Within r²SCAN+rVV10, Ag2AsSe5 (P1, #1) is found to have a unit cell volume of 218.8 Å³ and a number of formula units Z of 1.